First-principles data

## Fe4O5F3 in P1
r2SCAN+U results
elastic constant (C44): 75.9 GPa
elastic constant (C55): 111 GPa
elastic constant (C66): 74.6 GPa
elastic constant (C14): -1.9 GPa
elastic constant (C15): -41.6 GPa
elastic constant (C16): 0.0 GPa